Computed values

Task: estimate the r²SCAN result for ErPdSb (F-43m).
Answer: cell volume V 280.7 Å³ and number of formula units Z 4

Q: What does HISS+SOC give for Au6As2O6SeS (R3)?
A: The volume of the conventional unit cell (hexagonal axes, Z = 3) is 927.9 Å³ and the volume per atom is 19.33 Å³.

Q: What does r²SCAN give for MgCo4In (F-43m)?
A: The unit-cell volume (Z = 4) is 328.6 Å³.

Task: estimate the r²SCAN result for Fe7Al2 (P-3m1).
Answer: volume of the unit cell (9 atoms) 108.3 Å³

Task: estimate the r²SCAN result for Ca2AgAu4Sn3 (P-4m2).
Answer: volume of the unit cell (Z = 1) 236.1 Å³ and volume per atom 23.61 Å³

Task: estimate the r²SCAN result for RbMg3CdP3 (Pmm2).
Answer: cell volume V 196.2 Å³ and number of atoms in the cell 8

Q: What does r2SCAN+rVV10 give for LiTi3As2Te2 (R-3m)?
A: The unit cell volume (hexagonal axes, 24 atoms) is 475.4 Å³ and the volume per atom is 19.81 Å³.

Task: estimate the revTPSS result for LaCuSi (P-6m2).
Answer: volume of the conventional unit cell 62.33 Å³ and number of atoms in the cell 3

Task: estimate the GFN1-xTB (tight binding) result for Si2GeSn (P3m1).
Answer: unit-cell volume (8 atoms) 201.3 Å³ and volume per atom 25.17 Å³

Q: What does r²SCAN give for Zr2MoCN2 (I4/mmm)?
A: The unit-cell volume (12 atoms) is 139.2 Å³.

Task: estimate the GGA-PBE result for Ga3P2As (I-4m2).
Answer: unit cell volume 265.9 Å³ and number of atoms in the cell 12

Q: What does r2SCAN+D3(BJ) give for In4Te2SeS (R3m)?
A: The unit cell volume (hexagonal axes) is 761.1 Å³ and the number of formula units Z is 3.

Task: estimate the r²SCAN result for Zr4Au3 (I4/mmm).
Answer: conventional cell volume (Z = 2) 286.3 Å³

Task: estimate the r²SCAN result for Ti2Pd4Ni2B (I4/mmm).
Answer: unit cell volume 240.8 Å³ and number of atoms in the cell 18

Q: What does SevenNet-l3i5 (machine-learned potential) give for Al2RuFeO6 (C2/m)?
A: The unit cell volume is 250.5 Å³, the number of formula units Z is 2 and the volume per atom is 12.53 Å³.

Q: What does r²SCAN give for YNbO2(TeO3)2 (Cmce)?
A: The cell volume V (96 atoms) is 1341 Å³ and the volume per atom is 13.97 Å³.

Q: What does r²SCAN give for Li2UO4 (Cmmm)?
A: The unit cell volume is 179.0 Å³ and the number of atoms in the cell is 14.

Q: What does GGA-PBEsol give for Ba3SrTi4O10 (I4/mmm)?
A: The volume of the unit cell (36 atoms) is 496.4 Å³.

Task: estimate the SevenNet-l3i5 (machine-learned potential) result for Mg7Ti (P-6m2).
Answer: unit cell volume (8 atoms) 176.0 Å³

Task: estimate the r2SCAN+rVV10 result for Rb3KIn2I6 (C2/m).
Answer: unit cell volume (24 atoms) 1086 Å³

Q: What does r2SCAN+rVV10 give for C22H28Cd2Cl2N4O6 (P-1)?
A: The unit cell volume (64 atoms) is 675.8 Å³.

Q: What does MACE-MPA-0+D3(BJ) (machine-learned potential) give for 2H-SnS2 (P-3m1)?
A: The cell volume V (Z = 1) is 66.60 Å³.

Q: What does HSE give for Nb2C (P-3m1)?
A: The unit cell volume (Z = 1) is 41.68 Å³.

Task: estimate the GGA-PBEsol result for WNi4 (I4/mmm).
Answer: unit cell volume 114.8 Å³ and number of atoms in the cell 10

Q: What does r²SCAN give for PtAlSi (P4/nmm)?
A: The volume of the conventional unit cell is 97.98 Å³ and the number of atoms in the cell is 6.

Q: What does r²SCAN give for LuAgSe2 (P212121)?
A: The volume of the unit cell is 382.7 Å³ and the number of formula units Z is 4.

Task: estimate the SG4 result for AuCuF6 (R-3).
Answer: volume of the conventional unit cell (hexagonal axes) 344.6 Å³ and number of formula units Z 3

Q: What does SevenNet-0 (machine-learned potential) give for In3Ga3As2PSb3 (Pm)?
A: The conventional cell volume is 351.1 Å³, the number of formula units Z is 1 and the volume per atom is 29.26 Å³.

Task: estimate the PET-OMat-S (machine-learned potential) result for TiNbAlC (P-3m1).
Answer: cell volume V 115.4 Å³, number of formula units Z 2 and volume per atom 14.43 Å³

Task: estimate the DFT-LDA result for CaRuCuSi2 (I-4m2).
Answer: unit-cell volume 156.9 Å³ and number of formula units Z 2

Task: estimate the r²SCAN result for KSbS2 (C2/c).
Answer: unit cell volume (Z = 4) 477.6 Å³

Q: What does r2SCANh give for CaRuAl2 (Cmcm)?
A: The unit cell volume is 319.2 Å³ and the number of atoms in the cell is 16.